DFT results

SnZn4Sr2Ge3 in P-4m2, No. 115
functional: r2SCAN
shear modulus: 32.2 GPa
modulus of elasticity: 82.3 GPa
Poisson coefficient: 0.28
mass density: 6.07 g/cm³
bulk modulus under hydrostatic loading: 62.3 GPa
universal anisotropy index A^U: 0.16

C10H7F2MnO2 in P-1, No. 2
functional: r2SCAN+rVV10
shear modulus: 6.5 GPa
modulus of elasticity: 16.8 GPa
Poisson coefficient: 0.29
mass density: 1.87 g/cm³
bulk modulus under hydrostatic loading: 13.2 GPa
universal anisotropy index A^U: 0.88

Ru3WTi4 in P4/mmm, No. 123
functional: r2SCAN
shear modulus: 102 GPa
modulus of elasticity: 265 GPa
Poisson coefficient: 0.30
mass density: 9.52 g/cm³
bulk modulus under hydrostatic loading: 222 GPa
universal anisotropy index A^U: 0.13

AlPtTa in F-43m, No. 216
functional: r2SCAN
shear modulus: 88 GPa
modulus of elasticity: 229 GPa